Simulation summary

- TaN [#109]: HSE06 hybrid DFT computed bandgap 1.01 eV [experiment: TaN (ε, hexagonal B35): band gap = 0 eV (a metal, no gap)]
- RaCd$_{2}$Sb$_{2}$ [#164]: r²SCAN+rVV10 electron effective mass m* 0.11 m₀
- Ag$_{2}$ZnGeSe$_{4}$ [#82], Ge-site Sb, in the growth regime where the defect forms most readily: r²SCAN with HSE06 band edges defect formation energy at mid-gap 0.72 eV
- ordered NaMgAs$_{0.5}$Sb$_{0.5}$ [#99]: r2SCAN meta-GGA computed lowest direct bandgap 1.286 eV
- Nb$_{5}$Sb [#65]: r2SCAN meta-GGA density of states at the Fermi level with spin-orbit coupling 0.79 per eV per atom
- Y2NiPtO6 [P21/c]: r²SCAN+U effective mass of holes at 26° to the bc-plane normal 1.5 m₀, b-axis hole effective mass 1.8 m₀, hole effective mass at 7° from [10−1] 3.4 m₀
- Cr$_{4}$VSe$_{8}$ [#164]: HSE06 hybrid DFT computed bandgap 0.00 eV
- Ca$_{2}$FePt$_{4}$Ge$_{3}$ [#115]: r2SCAN meta-GGA Ca 3d partial density of states at the Fermi level per eV per Ca atom 0.34, Fe 3d partial density of states at the Fermi level per eV per Fe atom 0.90, Pt 5d partial density of states at the Fermi level per eV per Pt atom 0.45, Ge 4s partial density of states at the Fermi level per eV per Ge atom 0.041, Ge 4p partial density of states at the Fermi level per eV per Ge atom 0.52
- Cs$_{2}$Pt [#194]: r²SCAN + spin-orbit coupling (remark: The undoped crystal's own electrons and holes change the coefficient by 10 μV/K or more up to 10¹⁸ per cm³ at 900 K, and the second set's often at heavier doping and lower temperature too. Those values hang on the gap, and on giving electrons and holes the same relaxation time. HSE06 gives these bands a gap of 2.17 eV; The holes are so heavy that they may hop rather than move in bands, which the calculation assumes) electrical conductivity per relaxation time σ/τ of the undoped material at 900 K 0.0037 ×10¹⁸ per Ω m s
- NbAu [#67]: r2SCAN meta-GGA V/N 17.7 A^3/atom
- D022 NbAl$_{3}$ [#139]: HSE06 + spin-orbit coupling intrinsic charge-carrier density (n$_{i}$, 300 K) 2.9e+20 per cm³, intrinsic charge-carrier density (n$_{i}$, 600 K) 3.3e+20 per cm³, intrinsic charge-carrier density (n$_{i}$, 900 K) 3.9e+20 per cm³
- Ti2Co5ZnB2 [P4/mbm]: r2SCAN meta-GGA magnetic moment 0.00 μB/atom
- Ta$_{3}$SCl$_{7}$ [#8]: r²SCAN+rVV10 shifted to the HSE06 gap refractive index n$_{b}$ at 589 nm 1.60, n (λ = 589 nm, E at 3° to a) 1.87, refractive index at 589 nm for light polarized nearly perpendicular to the ab plane 2.15
- RbTlY$_{2}$S$_{4}$ [#187]: r²SCAN+rVV10 ΔE$_{hull}$ 1 meV per atom, cohesive energy of the solid 4.98 eV atom⁻¹, volumetric mass density 4.70 g cm⁻³, formation enthalpy with spin-orbit coupling -1.938 eV atom⁻¹
- K$_{2}$Be$_{2}$AmF$_{8}$ [#166]: r2SCAN meta-GGA conduction-band effective mass parallel to the ab plane 0.49 m₀, electron mass parallel to the c-axis 0.81 m₀
- Ti$_{2}$Ge [#129]: vdW-DF2 formation energy -0.41 eV atom⁻¹
- Ag2CuPS4 [Fmm2]: DFT (PBEsol) energy relative to the I-4 ordering 33.67 meV per atom
- ScPdPtZn [F-43m]: r2SCAN meta-GGA density of states within about 0.2 eV of the Fermi energy 0.476 states/eV per atom, ⟨v$_{F}$⟩ 6.360 10⁵ m/s, Drude ħω_p (rms average over x, y and z) 6.182 eV, direction-averaged ρλ 9.114 10⁻¹⁶ Ω m²
- Sc$_{6}$IrAl$_{5}$ [#65]: r2SCAN meta-GGA lightness (L*) 80, CIE 1976 a* coordinate 1, CIELAB b* 4, CIELAB chroma 4
- InS [R-3m], -2% biaxial strain in the (0001) plane: rev-vdW-DF2 lowest zone-centre optic mode frequency (negative when imaginary) 45.42 1/cm
- GaSe [#12], Se-site Cl, Wyckoff position 4i (0.04, 0, 0.33), at the chemical potential limit that most favours the defect: r²SCAN+rVV10 with HSE06 band edges defect formation energy at mid-gap 0.89 eV
- chalcopyrite CdGeAs$_{2}$: PET-OMat-S (machine-learned potential) V/N 26.4 A^3/atom
- Ir$_{4}$InBi$_{12}$ [#204]: r²SCAN+rVV10 bulk elastic modulus 89 GPa
- Zr2Pt9Ge [P4/mmm]: r2SCAN meta-GGA Drude plasma energy ħΩ_p 1.72 eV, Fermi velocity v$_{F}$ (rms) 2.75 ×10⁵ m/s, ρλ 48.7 ×10⁻¹⁶ Ω m², ω$_{p}$,min 1.43 eV, largest intraband plasma frequency 1.85 eV, resistivity scaling figure of merit ρλ for the best axis 43.5 ×10⁻¹⁶ Ω m²
- B-terminated Mo$_{2}$B(001) (CuAl2 structure)/Cr(110) interface: r²SCAN+rVV10 (remark: this method failed its lab check) reversible work per unit area to separate the interface into two free surfaces 5.02 J/m², work of adhesion W$_{ad}$ (at most 2γ_metal) 5.02 J/m²
- KScMo$_{2}$O$_{8}$ [#164], (0001) facet, half a plane of KO$_{2}$ termination above Mo: r2SCAN meta-GGA isotropic surface stress f (tensile positive) -0.2 N/m
- ordered BeZn$_{0.5}$Cd$_{2.5}$S$_{4}$ [#5]: MACE-MPA-0 (machine-learned potential) bulk elastic modulus 59 GPa
- CaInF3 [R3m]: HSE06 hybrid DFT computed smallest valence-to-conduction band separation at the same k-point 4.38 eV, computed E$_{gap}$ with SO coupling 3.93 eV
- KMnGa$_{2}$(PO$_{4}$)$_{3}$·2H$_{2}$O [#15]: r²SCAN+U avg. spin mag. moment per Mn (own + induced) 5 Bohr magnetons
- B2 ScAl [Pm-3m]: optB86b-vdW V/N 19.0 A^3/atom
- CaLuNi2Al4 [Amm2]: r2SCAN meta-GGA interband ε$_{2}$ at 3 eV 13, interband ε$_{2}$ at 5 eV 7.0
- AgCs$_{2}$AlF$_{6}$ [#225]: DFT (PBEsol) lowest zone-centre optic mode frequency (negative when imaginary) 74.98 1/cm, Tr(κ$_{L}$)/3 at 300 K 1.402 W m⁻¹ K⁻¹, direction-averaged lattice contribution to the thermal conductivity at 300 K with every element isotopically pure 1.402 W m⁻¹ K⁻¹